Simulation summary

monoclinic Ag5Si2Te7 in Cc by r2SCAN+rVV10 → energy above hull (E_hull) 23 meV atom⁻¹, cohesive energy (E_coh) 3.13 eV per atom, D(E_F) 0.46 per eV per atom, γ_band 15.0 mJ/(mol K²), density 5.93 g/cc, E_form (SOC) -0.056 eV per atom
monoclinic MnV4O12 in C2 by r2SCAN+U → phonon entropy at 50 K 32 J/(mol K), phonon entropy at 100 K 92 J/(mol K), phonon entropy at 200 K 218 J/(mol K), phonon entropy at 298 K 325 J/(mol K), phonon entropy at 600 K 566 J/(mol K), phonon entropy at 1000 K 768 J/(mol K)
monoclinic Au2TeS in Cm by r2SCAN+rVV10 → heat capacity at constant volume (50 K) 44.8 J/(mol K), heat capacity at constant volume (100 K) 69.6 J/(mol K), heat capacity at constant volume (200 K) 88.8 J/(mol K), heat capacity at constant volume (298 K) 94.4 J/(mol K), heat capacity at constant volume (600 K) 98.4 J/(mol K), heat capacity at constant volume (1000 K) 99.2 J/(mol K)
Li15Au4 in I-43d by r2SCAN → energy above hull (E_hull) 0.0 meV atom⁻¹, cohesive energy (E_coh) 2.31 eV per atom, D(E_F) 0.27 per eV per atom, γ_band 12.3 mJ/(mol K²), density 4.76 g/cc, E_form (SOC) -0.347 eV per atom
tetragonal TaW7 in P4/mmm by r2SCAN, harmonic → r2SCAN ratio of the top to the bottom of the first phonon gap (1 if gapless) 1, DFT-r2SCAN zero point energy 30.6 meV atom⁻¹, lattice vibrational entropy (r2SCAN, T = 298 K) 257.6 J/(mol K)
ZrAl4C4 in P-3m1 by r2SCAN → phonon entropy at 50 K 2.7 J/(mol K), phonon entropy at 100 K 18.0 J/(mol K), phonon entropy at 200 K 69.3 J/(mol K), phonon entropy at 298 K 121.5 J/(mol K), phonon entropy at 600 K 247.5 J/(mol K), phonon entropy at 1000 K 354.6 J/(mol K)
hexagonal Cs7O in P-6m2 by r2SCAN → energy above hull (E_hull) 0.0 meV atom⁻¹, cohesive energy (E_coh) 1.40 eV per atom, D(E_F) 0.78 per eV per atom, γ_band 14.72 mJ/(mol K²), density 2.09 g/cc
hexagonal tantalum monosulfide (TaS) in P-6m2 by PBEsol → lowest zone-centre optic mode frequency (negative when imaginary) 347.9 1/cm, coefficient of linear expansion at 300 K averaged over the three principal axes 8.161 ×10⁻⁶ K⁻¹, macroscopic Grüneisen parameter at 300 K 2.105, heat capacity at constant pressure (300 K) 45.90 J/(mol K), entropy (298.15 K) 57.30 J/(mol K)